Sc2Mg3Ag2 in C2/m was studied in r2SCAN, where its width of the hyperbolic frequency range equals 0.00 eV and its average interband ε₂ between 800 and 2500 nm equals 34.

C14H12F2N6O2S in P-1 was studied in r2SCAN+rVV10 shifted to the HSE06 gap, where its n_∞ equals 1.76, its electronic contribution to the dielectric constant equals 3.09, its optical constant n at 589 nm equals 1.80, its Δn(λ → ∞) equals 0.280, its birefringence Δn at 589 nm equals 0.314 and its Abbe number V_d equals 23.